First-principles data

cubic Pr-V-Al compound PrV₂Al₂₀(100) (Fd3̄m) (4 Al termination above Al and, on the other side, 2 Al termination above PrAl₄) was studied in r²SCAN, where its mean surface energy equals 1.17 J/m² and its mean tensile surface stress averaged over directions equals 2.5 N/m. The (001) facet of orthorhombic tantalum vanadium boride (TaV₄B₆) (Cmmm) (TaV₂B₂ termination above V₂B₄ and, on the other side, V₂B₄ termination above TaV₂B₂) was studied in r²SCAN, where its mean surface energy equals 4.27 J/m² and its mean tensile surface stress averaged over directions equals 2.1 N/m. The (010) facet of triclinic nickel palladium silicide (Ni₇PdSi₈) (P1̄) (Ni termination above Si, Si, Ni, Si and Ni and, on the other side, Si termination above Pd) was studied in r²SCAN, where its mean surface energy equals 1.81 J/m² and its mean tensile surface stress averaged over directions equals 2.7 N/m. Within r²SCAN, the (110) facet of tetragonal chromium germanide (Cr₅Ge₃) (I4/mcm) (2 Ge termination above Cr₂Ge and, on the other side, Cr₂Ge termination above 2 Cr) is found to have a mean surface energy of 1.23 J/m² and a mean tensile surface stress averaged over directions of 2.1 N/m.